DFT results

AlCl3·6H2O [No. 167] by r2SCAN+rVV10 -> conduction-band density-of-states effective mass 0.45 m₀, N_c at 300 K 7.5e+18 cm^-3, energy separation to the next conduction band 2.18 eV, hole effective mass 3.9 m₀, effective hole mass for density of states calculations 3.6 m₀, valence band effective density of states N_v at 300 K 1.7e+20 cm^-3
Cd3In2Se3S3 [R3] by r2SCAN+rVV10 -> conduction-band density-of-states effective mass 0.19 m₀, N_c at 300 K 2.1e+18 cm^-3, energy separation to the next conduction band 1.44 eV, hole effective mass 1.3 m₀, effective hole mass for density of states calculations 2.1 m₀, valence band effective density of states N_v at 300 K 7.6e+19 cm^-3
CsRb4K3F8 [R-3m] by r2SCAN -> conduction-band density-of-states effective mass 0.50 m₀, N_c at 300 K 8.8e+18 cm^-3, energy separation to the next conduction band 0.99 eV, hole effective mass 3.0 m₀, effective hole mass for density of states calculations 17 m₀, valence band effective density of states N_v at 300 K 1.8e+21 cm^-3
Cs3NaHg2H8 [No. 164] by r2SCAN -> conduction-band density-of-states effective mass 0.73 m₀, N_c at 300 K 1.6e+19 cm^-3, energy separation to the next conduction band 0.84 eV, hole effective mass 2.9 m₀, effective hole mass for density of states calculations 8.2 m₀, valence band effective density of states N_v at 300 K 5.8e+20 cm^-3
Ag2Al2TeS3 [No. 5] by r2SCAN -> conduction-band density-of-states effective mass 0.23 m₀, N_c at 300 K 2.8e+18 cm^-3, energy separation to the next conduction band 0.95 eV, hole effective mass 2.6 m₀, effective hole mass for density of states calculations 8.6 m₀, valence band effective density of states N_v at 300 K 6.3e+20 cm^-3
Rb2TbSbTe4 [No. 10] by r2SCAN+rVV10 -> conduction-band density-of-states effective mass 0.32 m₀, N_c at 300 K 4.5e+18 cm^-3, energy separation to the next conduction band 0.62 eV, hole effective mass 0.83 m₀, effective hole mass for density of states calculations 2.4 m₀, valence band effective density of states N_v at 300 K 9.3e+19 cm^-3
Fr2GeS3 [No. 12] by r2SCAN+rVV10 -> conduction-band density-of-states effective mass 2.0 m₀, N_c at 300 K 7.3e+19 cm^-3, energy separation to the next conduction band 0.43 eV, hole effective mass 3.1 m₀, effective hole mass for density of states calculations 3.2 m₀, valence band effective density of states N_v at 300 K 1.4e+20 cm^-3
Na2HoWO4(PO4) [No. 73] by r2SCAN -> conduction-band density-of-states effective mass 4.9 m₀, N_c at 300 K 2.7e+20 cm^-3, energy separation to the next conduction band 0.00 eV, hole effective mass 12 m₀, effective hole mass for density of states calculations 15 m₀, valence band effective density of states N_v at 300 K 1.4e+21 cm^-3